compound & space group & theory & remark & direct absorption edge (α = 1 μm⁻¹) [eV] & calculated optical absorption onset relative to E$_{g}$ [eV] & direct absorption edge (α = 10 μm⁻¹) [eV] & α$_{direct}$ at λ = 589 nm [per μm] & theoretical maximum power conversion efficiency of a 0.5 μm thick solar cell from direct absorption [%] \\
\hline
Li$_{5}$AlS$_{4}$ & P2$_{1}$/m, no. 11 & r2SCAN shifted to the HSE06 gap & - & 5.14 & 0.46 & 5.57 & 0.00 & 0.0 \\
C$_{6}$H$_{11}$N$_{2}$O$_{4}$P & P$\bar{1}$, no. 2 & r2SCAN+rVV10 shifted to the HSE06 gap & - & 5.06 & 0.20 & 5.07 & 0.00 & 0.0 \\
B$_{3}$S$_{3}$Br$_{3}$ & P2$_{1}$/c, no. 14 & r2SCAN+rVV10 shifted to the HSE06 gap & - & 4.63 & 0.22 & 4.78 & 0.00 & 0.0 \\
KTaP$_{2}$O$_{6}$(P$_{2}$O$_{7}$) & P2$_{1}$2$_{1}$2$_{1}$, no. 19 & r2SCAN shifted to the HSE06 gap & - & 5.50 & 0.03 & 5.56 & 0.00 & 0.0 \\
Cs$_{2}$RbTlI$_{4}$ & P2/m, no. 10 & r2SCAN+rVV10 shifted to the HSE06 gap & - & 4.36 & 0.14 & 4.81 & 0.00 & 0.0 \\
PbCd3(CO3)4 & R32 & r2SCAN shifted to the HSE06 gap + spin-orbit coupling & - & 4.95 & 0.03 & 5.26 & 0.00 & 0.0 \\
BaMnV2O8 & C2/m & r2SCAN+U shifted to the HSE06 gap & - & 3.65 & 0.27 & 3.93 & 0.00 & 0.8 \\
CsMnPO$_{4}$ & Pna2$_{1}$, no. 33 & r2SCAN+U shifted to the HSE06 gap & - & 5.61 & 0.63 & 7.25 & 0.00 & 0.0 \\
AuTiF$_{6}$ & C2/m, no. 12 & r2SCAN+U+rVV10 shifted to the HSE06 gap & - & 3.12 & 0.05 & 3.12 & 0.00 & 1.2 \\
TlZrTaO$_{6}$ & P4$_{2}$nm, no. 102 & r2SCAN shifted to the HSE06 gap & - & 3.93 & 0.60 & 4.60 & 0.00 & 0.2 \\
KBi(NO$_{3}$)Cl$_{3}$ & P2$_{1}$/c, no. 14 & r2SCAN shifted to the HSE06 gap & - & 4.82 & 0.03 & 5.10 & 0.00 & 0.0 \\
Br6DyKMg & P-31c & r2SCAN+rVV10 shifted to the HSE06 gap & 4f levels left out & 5.69 & 0.10 & 5.77 & 0.00 & 0.0 \\
Rb$_{2}$NaCmF$_{6}$ & I4/m, no. 87 & r2SCAN shifted to the HSE06 gap & - & 7.91 & 1.82 & 7.96 & 0.00 & 0.0 \\
C12H14O6 & C2221 & r2SCAN+rVV10 shifted to the HSE06 gap & - & 5.08 & 0.02 & 5.09 & 0.00 & 0.0 \\
BaZn(CO$_{3}$)$_{2}$ & R$\bar{3}$, no. 148 & r2SCAN shifted to the HSE06 gap & - & 6.37 & 0.50 & 7.25 & 0.00 & 0.0 \\
NaVOF$_{4}$·H$_{2}$O & Pna2$_{1}$, no. 33 & r2SCAN shifted to the HSE06 gap & - & 5.21 & 0.05 & 6.30 & 0.00 & 0.0 \\
Rb$_{2}$LiCaBr$_{5}$ & Cmc2$_{1}$, no. 36 & r2SCAN+rVV10 shifted to the HSE06 gap & - & 5.73 & 0.14 & 6.56 & 0.00 & 0.0 \\
Tl$_{2}$HfTe$_{3}$O$_{12}$ & R$\bar{3}$m, no. 166 & r2SCAN shifted to the HSE06 gap & - & 4.37 & 0.83 & 4.79 & 0.00 & 0.0 \\
KNaCmTaO$_{5}$ & P4/nmm, no. 129 & r2SCAN shifted to the HSE06 gap & - & 5.21 & 0.90 & 5.99 & 0.00 & 0.0 \\
C$_{16}$H$_{12}$BrClO$_{2}$S & P$\bar{1}$, no. 2 & r2SCAN+rVV10 shifted to the HSE06 gap & - & 4.32 & 0.18 & 4.62 & 0.00 & 0.0 \\
NaIF$_{6}$ & R$\bar{3}$, no. 148 & r2SCAN shifted to the HSE06 gap & - & 5.48 & 0.04 & 5.49 & 0.00 & 0.0 \\
C10H10CoN12O2 & P21/c & r2SCAN+rVV10 shifted to the HSE06 gap & - & 3.81 & 0.21 & 3.94 & 0.00 & 0.3 \\
RbGdF$_{4}$ & P4/mmm, no. 123 & r2SCAN shifted to the HSE06 gap & - & 8.82 & 0.64 & 9.20 & 0.00 & 0.0 \\
SrZrV$_{2}$O$_{8}$ & P$\bar{3}$m1, no. 164 & r2SCAN shifted to the HSE06 gap & - & 4.80 & 0.24 & 4.89 & 0.00 & 0.0 \\